Calculated properties

compound & symmetry & theory & density of states at the Fermi level [per eV per atom] \\
\hline
InNb4B2As & P-6m2, no. 187 & DFT (r2SCAN) & 0.28 \\
ReU2Si3 & P63/mmc, no. 194 & DFT (r2SCAN) & 1.05 \\
Sn4AlPd3La2 & P-4m2, no. 115 & DFT (r2SCAN) & 0.36 \\
Sr8Si11 & Imm2, no. 44 & DFT (r2SCAN) & 0.47 \\